First-principles data

Compound	Symmetry	Method	Result
ScO	P6$_3$/mmc, hexagonal	optB86b-vdW	conventional cell volume 44.20 Å³; number of formula units Z 2
AlGa$_3$Ta$_4$	Pmm2, orthorhombic	HISS+SOC	conventional cell volume 128.9 Å³; number of formula units Z 1; volume per atom 16.12 Å³
α-Ti	-	LDA	conventional cell volume 32.34 Å³; number of atoms in the cell 2; volume per atom 16.17 Å³
Ge2S2SeTe	P3m1	rVV10	conventional cell volume 140.3 Å³; number of atoms in the cell 6